First-principles data

beta-lithium orthotantalate (C2/c), N atom occupying an O lattice site, on the 8f position with (x, y, z) = (0.17, 0.38, 0.86)
functional: r²SCAN with HSE06 band edges
PL FWHM (300 K, electron capture, initial charge 0): 0.77 eV